First-principles data

| Compound | Space group | System | Functional | Remark | Result |
|---|---|---|---|---|---|
| Sr4Hf3ZrO12 | P-1 | holes | r2SCAN with spin–orbit coupling | - | maximum S²σ/τ at 300 K 29 ×10¹⁰ W/(m K² s); maximum S²σ/τ at 600 K 43 ×10¹⁰ W/(m K² s); maximum S²σ/τ at 900 K 48 ×10¹⁰ W/(m K² s) |
| MgSnSb2 | I-42d | electrons | HSE06 with spin–orbit coupling | - | maximum S²σ/τ at 300 K 13 ×10¹⁰ W/(m K² s); maximum S²σ/τ at 600 K 39 ×10¹⁰ W/(m K² s); maximum S²σ/τ at 900 K 63 ×10¹⁰ W/(m K² s) |
| ZnAgYF$_6$ | P$\bar{3}$1c | electron transport | r2SCAN with spin–orbit coupling | - | maximum S²σ/τ at 300 K 3.0 ×10¹⁰ W/(m K² s) |
| ZnBeGe$_2$As$_4$ | I$\bar{4}$ | electron transport | r2SCAN with spin–orbit coupling | The undoped crystal's own electrons and holes change the coefficient by 10 μV/K or more up to 10¹⁸ per cm³ at 900 K, and the second set's often at heavier doping and lower temperature too. Those values hang on the gap, and on giving electrons and holes the same relaxation time. r2SCAN usually makes a gap too narrow. HSE06 gives these bands a gap of 1.20 eV | maximum S²σ/τ at 300 K 16 ×10¹⁰ W/(m K² s); maximum S²σ/τ at 600 K 53 ×10¹⁰ W/(m K² s); maximum S²σ/τ at 900 K 96 ×10¹⁰ W/(m K² s) |
| tungsten sulfide selenide | P$\bar{3}$m1 | holes | r2SCAN with spin–orbit coupling | The undoped crystal's own electrons and holes change the coefficient by 10 μV/K or more up to 10¹⁸ per cm³ at 900 K, and the second set's often at heavier doping and lower temperature too. Those values hang on the gap, and on giving electrons and holes the same relaxation time. r2SCAN usually makes a gap too narrow. HSE06 gives these bands a gap of 1.33 eV | maximum S²σ/τ at 300 K 3.6 ×10¹⁰ W/(m K² s); maximum S²σ/τ at 600 K 10 ×10¹⁰ W/(m K² s); maximum S²σ/τ at 900 K 20 ×10¹⁰ W/(m K² s) |
| SmNaSe$_2$ | R$\bar{3}$m | electron transport | r2SCAN with spin–orbit coupling | - | maximum S²σ/τ at 300 K 12 ×10¹⁰ W/(m K² s); maximum S²σ/τ at 600 K 33 ×10¹⁰ W/(m K² s); maximum S²σ/τ at 900 K 59 ×10¹⁰ W/(m K² s) |
| Cu2MgSiSe4 | I-42m | holes | r2SCAN with spin–orbit coupling | - | maximum S²σ/τ at 300 K 15 ×10¹⁰ W/(m K² s); maximum S²σ/τ at 600 K 48 ×10¹⁰ W/(m K² s); maximum S²σ/τ at 900 K 72 ×10¹⁰ W/(m K² s) |
| SnHgAg$_2$Te$_2$S$_2$ | C2 | holes | HSE06 with spin–orbit coupling | - | maximum power factor per unit relaxation time (PF/τ) for Seebeck magnitudes ≥ 100 μV/K at 300 K 6.4 ×10¹⁰ W/(m K² s) |
| MgTi2O5 | Cmc21 | holes | HSE06 with spin–orbit coupling | - | maximum S²σ/τ at 300 K 16 ×10¹⁰ W/(m K² s); maximum S²σ/τ at 600 K 33 ×10¹⁰ W/(m K² s); maximum S²σ/τ at 900 K 40 ×10¹⁰ W/(m K² s) |
| TaSr$_2$N$_3$ | C2/c | electron transport | HSE06 with spin–orbit coupling | - | maximum S²σ/τ at 300 K 14 ×10¹⁰ W/(m K² s); maximum S²σ/τ at 600 K 24 ×10¹⁰ W/(m K² s); maximum S²σ/τ at 900 K 32 ×10¹⁰ W/(m K² s) |
| scandium dioxide | C2/m | electron transport | r2SCAN with spin–orbit coupling | - | maximum S²σ/τ at 300 K 20 ×10¹⁰ W/(m K² s); maximum S²σ/τ at 600 K 41 ×10¹⁰ W/(m K² s); maximum S²σ/τ at 900 K 56 ×10¹⁰ W/(m K² s) |
| holmium oxysulfide | P$\bar{3}$m1 | electron transport | r2SCAN with spin–orbit coupling | - | maximum power factor per unit relaxation time (PF/τ) for Seebeck magnitudes ≥ 100 μV/K at 600 K 20 ×10¹⁰ W/(m K² s) |
| NbRhGe | F-43m | holes | r2SCAN with spin–orbit coupling | The undoped crystal's own electrons and holes change the coefficient by 10 μV/K or more up to 10¹⁹ per cm³ at 900 K, and the second set's often at heavier doping and lower temperature too. Those values hang on the gap, and on giving electrons and holes the same relaxation time. HSE06 gives these bands a gap of 1.33 eV | maximum S²σ/τ at 300 K 42 ×10¹⁰ W/(m K² s); maximum S²σ/τ at 600 K 120 ×10¹⁰ W/(m K² s); maximum S²σ/τ at 900 K 180 ×10¹⁰ W/(m K² s) |
| RbAlN$_4$H$_8$ | P4/n | holes | HSE06 with spin–orbit coupling | The holes are so heavy that they may hop rather than move in bands, which the calculation assumes | maximum S²σ/τ at 300 K 12 ×10¹⁰ W/(m K² s); maximum S²σ/τ at 600 K 18 ×10¹⁰ W/(m K² s); maximum S²σ/τ at 900 K 18 ×10¹⁰ W/(m K² s) |
| SrBaF$_4$ | I4$_1$/amd | holes | HSE06 with spin–orbit coupling | The holes are so heavy that they may hop rather than move in bands, which the calculation assumes | maximum S²σ/τ at 300 K 20 ×10¹⁰ W/(m K² s); maximum S²σ/τ at 600 K 19 ×10¹⁰ W/(m K² s); maximum S²σ/τ at 900 K 18 ×10¹⁰ W/(m K² s) |
| Ba2ZnBi2 | Ibam | electrons | HSE06 with spin–orbit coupling | - | maximum power factor per unit relaxation time (PF/τ) for Seebeck magnitudes ≥ 100 μV/K at 900 K 26 ×10¹⁰ W/(m K² s) |